In3PdCa3Ge2 (#189)
functional: DFT (r2SCAN)
shear modulus: 42.0 GPa
Young's modulus: 103 GPa
Poisson ratio: 0.22
density: 5.75 g/cm³
hydrostatic bulk modulus: 62.0 GPa
universal anisotropy index: 0.25

AlV6Ge (#200)
functional: DFT (r2SCAN)
bulk modulus: 184 GPa

Ba2GeSb4S10 (#135), antisite Ba on the Sb sublattice, 8h site at (0.04, 0.84, 0)
functional: r²SCAN+rVV10 with HSE06 band edges
transition level above valence band (+1/-1): 0.32 eV
transition level below conduction band (+1/-1): 1.53 eV

Ba5Ru2O9(O2) (C2/c), (001) surface, ending in half a plane of O over Ba and O, from the bulk band edges
functional: hybrid DFT (HSE06)
surface electron affinity: 1.17 eV

ordered Cs0.5Rb0.125K0.375Br (#166)
functional: r²SCAN + SOC
r2SCAN gap with the coupling: 4.82 eV

La2W2O9 (P-1), N on O's site, site 2i at 0.49 0.15 0.72
functional: hybrid DFT (HSE06)
remark: further charges may be stable
transition level above valence band (+3/+2): 1.64 eV
transition level below conduction band (+3/+2): 2.85 eV
transition level above valence band (+2/+1): 1.70 eV
transition level below conduction band (+2/+1): 2.79 eV
transition level above valence band (+1/-1): 2.18 eV
transition level below conduction band (+1/-1): 2.30 eV

Sn2RuNiNb2 (#122), T/K = 300
functional: DFT (r2SCAN)
lattice thermal conductivity within one 100 nm grain (a): 7.7 W/(m K)
lattice thermal conductivity within one 100 nm grain (b): 7.7 W/(m K)
lattice thermal conductivity within one 100 nm grain (c): 6.8 W/(m K)

Ga2CuRh4Sc (#123)
functional: DFT (r2SCAN)
electrons per atom (filled shells, Sc 3d): 1.8
band centre from the Fermi level (filled shells, Sc 3d): -2.74 eV
electrons per atom (filled shells, Rh 4d): 8.4
band centre from the Fermi level (filled shells, Rh 4d): -2.45 eV
electrons per atom (filled shells, Cu 3d): 9.7
band centre from the Fermi level (filled shells, Cu 3d): -2.42 eV

Zr6AgBi2 (P-62m)
functional: DFT (r2SCAN)
field gradient Vzz (Ag): 3.87 ×10²¹ V/m²
field gradient's asymmetry (Ag): 0.00
field gradient Vzz (Bi): 9.17 ×10²¹ V/m²
field gradient's asymmetry (Bi): 0.00
quadrupole coupling size (Bi): 93.6 MHz
highest NQR line (Bi): 15.6 MHz

ordered YAuGe0.5Si0.5 (#156)
functional: DFT (r2SCAN)
mean Bader basin volume (Y): 15.3 Å³
mean Bader basin volume (Au): 26.3 Å³
mean Bader basin volume (Ge): 21.2 Å³
mean Bader basin volume (Si): 20.1 Å³

Sc2YTe (#63)
functional: r²SCAN+rVV10
nearest neighbours (Sc–Te): 2.94 Å
nearest neighbours (Y–Te): 3.14 Å

Au4Cu5 (#2)
functional: DFT (r2SCAN)
states at the Fermi level per eV per atom of its element (Cu 3d): 0.10
states at the Fermi level per eV per atom of its element (Au 5d): 0.085

AlPt5Zr (#123)
functional: DFT (r2SCAN)
interband ε2 (3 eV): 24
interband ε2 (5 eV): 9.1

Ir8Mg (#139)
functional: DFT (r2SCAN)
interband ε2 (3 eV): 21
interband ε2 (5 eV): 6.7

Sn2TeSe6 (#12)
functional: DFT (LDA)
lowest optical phonon at the zone centre (negative if imaginary): 46.31 cm⁻¹

strontium pyrovanadate (#12)
functional: DFT (r2SCAN)
highest mode slope: 5.1 cm-1/GPa
highest mode Gruneisen parameter: 0.34
least Gruneisen parameter of modes from 50 cm-1: -2.9
bulk modulus: 61 GPa

AgYTeSe (#35)
functional: PBEsol+SOC
hole mass (harmonic mean over directions): 0.465 m_e

Cs4B9S9 (#2)
functional: DFT (r2SCAN)
highest polar longitudinal frequency: 1014 cm-1

TiAg2Cl6 (#148)
functional: DFT (LDA)
remark: doubtful: it includes the strain energy of another functional's geometry
formation energy: -1.21 eV per atom

LiHgAsCl6 (C2)
functional: hybrid DFT (HSE06)
calculated layer band gap: 4.16 eV

(010) AlRbH2 surface (#63)
functional: r²SCAN+rVV10
surface semilocal electron affinity: 1.03 eV
surface semilocal ionisation energy: 2.26 eV

MoCa3O6 (#14)
functional: DFT (r2SCAN)
shear modulus: 67.4 GPa
Young's modulus: 172 GPa
Poisson ratio: 0.28
density: 4.06 g/cm³
hydrostatic bulk modulus: 130 GPa
universal anisotropy index: 0.25

SrGeTeO6 (#149), neutral O vacancy, O-rich conditions
functional: DFT (r2SCAN)
unrelaxed formation energy: 4.24 eV
change of net moment: 0.0 μB

ferroelectric lithium niobate (#161), Ta replacing Li
functional: hybrid DFT (HSE06)
zero phonon line (hole capture at charge +3): 4.07 eV
relaxation energy (hole capture at charge +3): 0.64 eV
mean phonon energy (hole capture at charge +3): 93 meV
lower bound on the Huang Rhys factor (hole capture at charge +3): 6.9
classical barrier to nonradiative capture (hole capture at charge +3): 4.57 eV
emission peak if radiative (hole capture at charge +3): 3.43 eV